{"compound": "KRuO3", "space_group": "R-3", "system": "+1.5% biaxial strain in the (0001) plane", "method": "PBEsol+DMFT", "electronic specific heat coefficient Cel/T [mJ/(mol K²)]": 6.585}
{"compound": "cubic Ti₃Sn", "space_group": "Pm3̄n", "method": "PBEsol+DMFT", "electronic specific heat coefficient Cel/T [mJ/(mol K²)]": 21.004}